Simulation summary

compound  symmetry  functional  mean atomic volume [Å³/atom]
GaInP₂  No. 156  PET-OMAD-S (machine-learned potential)  22.8
AlF₁₂LiMg₂Na₄  No. 2  DFT-r2SCAN  10.8